- ThNBr (space group P4/nmm): optB86b-vdW total magnetic moment 0.00 μB per formula unit
- Ca2Au3Ga5 (space group Ibam): r2SCAN magnetic moment 0.00 μB per formula unit
- LiTiCl$_4$ (space group P2/m): r2SCAN+U+rVV10 total magnetic moment 0.00 μB per formula unit
- CaSi$_3$S$_2$ (space group R$\bar{3}$m): r2SCAN total spin moment 0.00 μB per formula unit
- Na$_2$Zn$_7$Sn$_2$As$_8$ (space group Pmmn): r2SCAN+rVV10 total spin moment per formula unit 0.00 μB
- SrMgZnTeO6 (space group P-3): r2SCAN magnetic moment 0.00 μB/formula unit
- NaMgIrH$_6$ (space group P4/nmm): r2SCAN total moment μ$_{tot}$ 0.00 μB per formula unit
- NaAl$_3$ (space group Cmcm): r2SCAN magnetic moment 0.00 μB/formula unit